DFT results

- Nb4S9 (R3m): r²SCAN+rVV10 unit cell volume (hexagonal axes) 884.5 Å³, number of formula units Z 3
- Be2Hg2Se3Te (R3m): sX-LDA unit cell volume (hexagonal axes) 563.1 Å³, number of formula units Z 3, volume per atom 23.46 Å³
- CrW3 (Fm-3m): PBEsol unit cell volume 234.9 Å³, number of atoms in the cell 16
- Mg6Cd2SeS7 (P3m1): r²SCAN unit cell volume 380.6 Å³, number of formula units Z 1
- BaScO2F (P4/mmm): r²SCAN cell volume V 72.15 Å³, number of formula units Z 1, volume per atom 14.43 Å³
- AlYO3 (C2/m): PBEsol unit-cell volume (20 atoms) 245.8 Å³, volume per atom 12.29 Å³
- tin(II) phosphite (Cc): r²SCAN+rVV10 cell volume V (24 atoms) 335.0 Å³
- AcBr2I (Cmcm): PBEsol volume of the conventional unit cell 526.7 Å³, number of atoms in the cell 16, volume per atom 32.92 Å³